crystal & symmetry & method & result \\
\hline
CsRbH2 & P4/mmm & PET-OMat-S (machine-learned potential) & volume of the conventional unit cell (4 atoms) 123.2 Å³ \\
monoclinic TiAs$_2$O$_7$ & P2$_1$/c & r2SCAN & unit cell volume (Z = 4) 559.6 Å³; volume per atom 13.99 Å³ \\
Hf2MoIn & P4/mmm & r2SCAN & cell volume V (4 atoms) 79.84 Å³ \\
monoclinic YAlSi$_2$O$_7$ & C2 & PBEsol & unit-cell volume 240.4 Å³; number of atoms in the cell 22; volume per atom 10.93 Å³ \\
monoclinic ordered La$_3$N$_2$Se$_{0.5}$S$_{0.5}$ & C2/m & HSE06 & volume of the unit cell 501.4 Å³; number of atoms in the cell 24 \\
orthorhombic strontium tantalum niobium oxide (Sr$_2$TaNbO$_7$) & Amm2 & r2SCAN & conventional cell volume (Z = 4) 618.3 Å³ \\
GaSe & Fm-3m & LDA & volume of the unit cell 156.9 Å³; number of formula units Z 4; volume per atom 19.61 Å³ \\
rhombohedral intermetallic MoPt$_3$ & R$\bar{3}$m & MACE-MPA-0 (machine-learned potential) & volume of the unit cell (hexagonal axes, Z = 3) 187.0 Å³ \\
SrGa3 & R-3m & PBEsol & conventional cell volume (hexagonal axes) 275.1 Å³; number of atoms in the cell 12 \\
lonsdaleite (C) & P6$_3$/mmc & PBEsol & conventional cell volume (4 atoms) 22.50 Å³; volume per atom 5.625 Å³ \\
rhombohedral SbI3 & R-3 & revPBE+D3 & volume of the conventional unit cell (hexagonal axes) 942.2 Å³; number of formula units Z 6 \\
RbKNaP & P63mc & PET-OMat-S (machine-learned potential) & cell volume V 268.9 Å³; number of formula units Z 2 \\